Simulation summary

Crystal, Space group, System, Method, Remark, low-frequency dielectric constant, experimental value
ordered Hf0.5Zr0.5O2, I41md, -, DFT-r2SCAN, -, 74, "Hf0.5Zr0.5O2 (alloy): static permittivity 61 (10 nm film, 1 kHz, zero bias, oxygen-deficient (0.1 s ozone dose), mixed orthorhombic/tetragonal, small-signal capacitance)"
Al5Sb2As3, Cm, -, DFT-PBEsol, doubtful, 13, -
Na6H4IBr, C2/m, -, DFT-r2SCAN, -, 12, -
thortveitite-type Sc2Si2O7, -, -2.4% biaxial strain in the (001) plane, DFT-r2SCAN, -, 10, -
C8H6CdClN3O3S, P21, -, r²SCAN and r²SCAN+rVV10, -, 4, -
BiLa3O3, C2/m, -, DFT-r2SCAN, -, 29, -
Ca7C3N6F8, R-3m, -, r²SCANh, -, 7, -
Cu2ZnCdV2O8, C2/m, -, DFT-PBEsol, -, 16, -
BeO2, Pa-3, +1% biaxial strain in the (001) plane, DFT-PBEsol, -, 15, -
Sn2P2Se6, Pc, -, r²SCAN and r²SCAN+rVV10, -, 29, -
K2AuCuSe2, C2/m, -, DFT-PBEsol, -, 10, -
Sn2Ba3O7, I4/mmm, -, DFT-r2SCAN, -, 17, -
Ag2Rb3KSb2, Pm, -, DFT-r2SCAN, -, 10, -
Mo2TlO2Cl7, Pmmn, -, r²SCAN+U+rVV10 and HSE06, -, 8, -
ordered Hg0.25Zn0.75S, R3m, -, DFT-PBEsol, doubtful, 12, -
TaGaBaO5, C2/c, -, DFT-r2SCAN, -, 22, -
TiAl4O8, C2/m, -, DFT-r2SCAN, -, 22, -
IrTiLiSi, F-43m, -, DFT-PBEsol, -, 30, -
Sr2NiP2O8, P21/c, -, r²SCAN+U and HSE06, -, 8, -
IrCdCsCl6, P312, -, DFT-PBEsol, -, 6, -
AgLaBaTe3, P21/m, -, r²SCAN and r²SCAN+rVV10, -, 14, -
ZnCu2SiSSe3, Cm, -, DFT-PBEsol, doubtful, 12, -
B5As2P3, R3m, -, DFT-PBEsol, -, 10, -
Sb6WO12, R-3, -, DFT-r2SCAN, -, 16, -